crystal & symmetry & method & Ca 3d projected DOS at the Fermi level (states/eV per Ca atom) & Y 4d projected DOS at the Fermi level (states/eV per Y atom) & Au 5d projected DOS at the Fermi level (states/eV per Au atom) \\
\hline
CaYAu4 & Amm2 & r2SCAN & 0.42 & 0.92 & 0.059 \\